DFT results

1. TiNi₃ [R3̄m, rhombohedral]: r²SCAN unit cell volume (hexagonal axes, 36 atoms) 410.0 Å³
2. Ca₂GaPbN [P2₁/m, monoclinic]: r²SCAN volume of the conventional unit cell (Z = 2) 224.7 Å³, volume per atom 22.47 Å³
3. Si3C2Ge [Cm]: GGA-PBEsol volume of the conventional unit cell 317.3 Å³, number of formula units Z 4, volume per atom 13.22 Å³
4. Ti₄TaCo₅ [P4/mmm, tetragonal]: GGA-PBEsol unit cell volume (10 atoms) 128.2 Å³
5. Cu₃ScO₃ [P222₁, orthorhombic]: r²SCAN cell volume (28 atoms) 339.9 Å³
6. Na₂Ag₂SeTe [P4mm, tetragonal]: PET-MAD-S 1.6 (machine-learned potential) unit cell volume 142.5 Å³, number of formula units Z 1
7. ThPt₂ [Fd3̄m, cubic]: r²SCAN+rVV10 unit-cell volume (24 atoms) 468.9 Å³
8. SbScSeTe2 [R3m]: r²SCAN+D3(BJ) unit cell volume (hexagonal axes) 431.3 Å³, number of atoms in the cell 15